V on Cu's site in Cu2Al2TeS3 [C2] was studied in r2SCAN with HSE06 band edges, where its zero phonon line (hole capture at charge 0) equals 1.69 eV, its relaxation energy (hole capture at charge 0) equals 0.54 eV, its mean phonon energy (hole capture at charge 0) equals 26 meV, its lower bound on the Huang Rhys factor (hole capture at charge 0) equals 21.2, its classical barrier to nonradiative capture (hole capture at charge 0) equals 0.61 eV and its emission peak if radiative (hole capture at charge 0) equals 1.15 eV.